We ran DFT-LDA on TlCrF₆ in R3̄ (remark: another spin order may be lower) and found that its net moment per formula unit is 3.00 μB.

We ran r2SCAN meta-GGA on NbReSe₂Te₂ in P3m1 (remark: another spin order may be lower) and found that its net moment per formula unit is 0.63 μB.

We ran r2SCAN meta-GGA on Ti₂NbSb in P4/mmm and found that its net moment per formula unit is 0.23 μB.

We ran HSE06 hybrid DFT on Hf₂Mn₂Al₃ in P6/mmm (remark: not the ground state) and found that its net moment per formula unit is 6.92 μB.

We ran r2SCAN+rVV10 on Co₂ZrSe₃ in R3̄m and found that its net moment per formula unit is 0.00 μB.

We ran r2SCAN meta-GGA on tetragonal Mn₂Sb in P4/nmm (remark: the magnetic order is undecided) and found that its net moment per formula unit is 0.9 μB.

When In₂Sn₄Te in P3̄m1 is calculated with r2SCAN meta-GGA, the net moment per formula unit is 0.00 μB.

We ran r2SCAN meta-GGA on Ru₃P₂ in P3̄m1 and found that its net moment per formula unit is 0.00 μB.

We ran r2SCAN meta-GGA on Rb₂TiTeO₆ in R3 and found that its net moment per formula unit is 0.00 μB.

We ran HSE06 hybrid DFT on MnPd2Pt in P4/mmm (remark: other calculations of this phase find no net moment) and found that its net moment per formula unit is 5.39 μB.

We ran optB86b-vdW on WCl₄ in C2/m and found that its net moment per formula unit is 0.00 μB.

We ran r2SCAN0 on NiAs-type BaO and found that its net moment per formula unit is 0.00 μB.

When FeCo₂P₆ in Pnnm is calculated with r2SCAN meta-GGA, the net moment per formula unit is 0.00 μB.

When MnMoO₄ in C2/c is calculated with r2SCAN+rVV10 (remark: not the ground state), the net moment per formula unit is 5.00 μB.

When LaRuSiO₅ in P1̄ is calculated with r2SCAN meta-GGA, the net moment per formula unit is 0.00 μB.

When LiHgPO4 in P-421m is calculated with r2SCANh, the net moment per formula unit is 0.00 μB.